Calculated properties

Crystal  Symmetry  Functional  Result
NbIr4  I4/m  HISS  unit cell volume 144.6 Å³; number of atoms in the cell 10; volume per atom 14.46 Å³
Cs2RbLuF6  Fm-3m  r2SCAN meta-GGA  volume of the conventional unit cell (40 atoms) 877.6 Å³; volume per atom 21.94 Å³
U2Ir3Zn  P63/mmc  r2SCAN meta-GGA  cell volume V 209.4 Å³; number of formula units Z 2
Ga3NAs2  P3m1  r2SCAN meta-GGA  cell volume V (Z = 2) 226.1 Å³